NbW3S4Te4 in Pm / rev-vdW-DF2 / volume of the conventional unit cell: 266.2 Å³ / number of formula units Z: 1
Cs$_2$PdTe$_2$ in Immm / PET-OMAD-S (machine-learned potential) / volume of the conventional unit cell: 371.2 Å³ / number of atoms in the cell: 10
SrMgS2O8 in R-3 / LDA / volume of the conventional unit cell (hexagonal axes): 393.3 Å³ / number of atoms in the cell: 36 / volume per atom: 10.93 Å³
ordered Mg$_{0.5}$Cd$_{0.5}$Se in P3m1 / PET-OMAD-S (machine-learned potential) / volume of the conventional unit cell (4 atoms): 108.7 Å³ / volume per atom: 27.17 Å³